Computed values

Y27ZnB53 (space group P-6m2, hexagonal); r2SCAN; density 5.07 g/cm³; energy above competing phases 21 meV/atom; cohesive energy 6.05 eV/atom; states at Fermi level 0.31 per eV per atom
Fr2MnTiS4 (space group Fddd, orthorhombic); r²SCAN+rVV10; mean Bader charge (Fr) 0.84 e; mean Bader charge (Mn) 1.15 e; mean Bader charge (Ti) 1.77 e; mean Bader charge (S) -1.15 e
Rb2TlVCl6 (space group P21/m); r²SCAN+U+rVV10; energy above hull 32 meV/atom; density 3.60 g/cm³; formation energy with spin-orbit coupling -1.732 eV/atom
Hf2MnIr (space group P4/mmm, tetragonal); r2SCAN; states at the Fermi level 0.23 per eV per atom